{"compound": "La2YBiTe2", "space_group": "C2", "method": "HISS", "unit cell volume (Z = 2) [Å³]": 396.7}
{"compound": "LaCrOSe2", "space_group": "C2/m", "method": "DFT-r2SCAN", "unit cell volume (20 atoms) [Å³]": 383.2}
{"compound": "CsGeBiCl6", "space_group": "P312", "method": "PET-OMAD-S (machine-learned potential)", "unit cell volume (9 atoms) [Å³]": 319.3}
{"compound": "PdNi", "space_group": "R-3m", "method": "DFT-PBEsol", "unit cell volume (hexagonal axes, Z = 3) [Å³]": 76.28}